Simulation summary

crystal, space group, method, remark, result
CaAg2Te2, P-3m1, r2SCAN meta-GGA, -, conventional cell volume 138.1 Å³; number of formula units Z 1; volume per atom 27.61 Å³
Cs2 Te5, C2/m, DFT (PBEsol), -, conventional cell volume (Z = 2) 563.7 Å³
Na1 Sb1 Te2, Fd-3m, r²SCAN+rVV10, -, conventional cell volume 1980 Å³; number of atoms in the cell 64
Rb2CoTe2O6, C2/m, PBE+U, -, conventional cell volume 401.7 Å³; number of formula units Z 2
InAlGa2P2Bi2, Amm2, DFT (PBEsol), -, conventional cell volume 429.1 Å³; number of formula units Z 2; volume per atom 26.82 Å³
F6 Re1 Sn1, R-3, DFT (PBEsol), -, "conventional cell volume (hexagonal axes, 24 atoms) 404.9 Å³"
Ca1 Mg1 O8 Pt3, R3m, DFT (PBE), -, conventional cell volume (hexagonal axes) 499.4 Å³; number of formula units Z 3
Al2 Cu2 In1 Sc2 Sn1, Cmmm, DFT (PBEsol), -, conventional cell volume (Z = 2) 278.3 Å³; volume per atom 17.40 Å³
C2H8IN, C2/m, rVV10, -, conventional cell volume (48 atoms) 531.4 Å³
rock-salt SrS, Fm-3m, DFT (PBEsol), -, conventional cell volume (8 atoms) 212.8 Å³; volume per atom 26.60 Å³
As2 Cu2 U1, P-3m1, r2SCAN meta-GGA, -, conventional cell volume 93.80 Å³; number of formula units Z 1; volume per atom 18.76 Å³
Hg1 K1 N3 O6, R3, vdW-DF-cx, -, conventional cell volume (hexagonal axes) 474.7 Å³; number of atoms in the cell 33
Bi1 Nb6 S8, P-3, r²SCAN+rVV10, -, conventional cell volume 269.4 Å³; number of atoms in the cell 15; volume per atom 17.96 Å³
F8 Np1 Rb2, I4/mmm, r2SCAN meta-GGA, -, conventional cell volume (22 atoms) 482.9 Å³
La2 N1 Sb1, P4/nmm, r²SCAN+rVV10, -, conventional cell volume 214.6 Å³; number of atoms in the cell 8
Ga1 In1 Se2, Pmn21, AM05, -, conventional cell volume 196.8 Å³; number of formula units Z 2
CdTa3B8, P6/mmm, r2SCAN meta-GGA, doubtful: it relaxed to a cell whose proportions differ from the given one's by over 8%, conventional cell volume 127.1 Å³; number of formula units Z 1
GeBi2Se2Te2, I-4m2, DFT (PBEsol), -, conventional cell volume (Z = 2) 421.0 Å³
Hf3 O8 Ti1, P4/mmm, DFT (PBE), -, conventional cell volume 127.9 Å³; number of atoms in the cell 12
C2 N2 Ta1 Zr3, R-3m, r2SCAN meta-GGA, -, conventional cell volume (hexagonal axes) 289.0 Å³; number of atoms in the cell 24
C8 Ta1 Zr7, Fm-3m, r2SCAN meta-GGA, -, conventional cell volume (64 atoms) 817.3 Å³
Bi1 Hf3 Ru4, Im-3m, r²SCAN+rVV10, -, conventional cell volume (16 atoms) 270.4 Å³
Cl3 F3 S1, I-4, r²SCAN+D4, -, conventional cell volume 1344 Å³; number of atoms in the cell 56
Ni6 Sc12 Sn1, Im-3, r2SCAN meta-GGA, -, conventional cell volume 733.8 Å³; number of atoms in the cell 38
Li2HfO3 (lithium hafnate), C2/m, r²SCAN+rVV10, -, conventional cell volume 125.6 Å³; number of atoms in the cell 12; volume per atom 10.47 Å³
H1 Mg1 Pd3, Pm-3m, r2SCAN meta-GGA, -, conventional cell volume (Z = 1) 63.50 Å³
Au1 Cu9 Ni2, P4/mmm, r2SCAN meta-GGA, -, conventional cell volume 142.8 Å³; number of formula units Z 1
Cu2InGaO4, P-3m1, DFT (PBE), -, conventional cell volume 101.9 Å³; number of formula units Z 1; volume per atom 12.74 Å³
Al2 Ga3 N5, Imm2, r2SCAN meta-GGA, -, conventional cell volume (20 atoms) 220.2 Å³
Ca3Sc2O6, I4/mmm, r2SCAN meta-GGA, -, conventional cell volume 301.2 Å³; number of formula units Z 2; volume per atom 13.69 Å³
Sc2InAl2, P4/mbm, r2SCAN meta-GGA, -, conventional cell volume 202.2 Å³; number of atoms in the cell 10; volume per atom 20.22 Å³
Nb1 Pt3 S2 Se8 Ta1, Cm, rev-vdW-DF2, -, conventional cell volume 631.0 Å³; number of formula units Z 2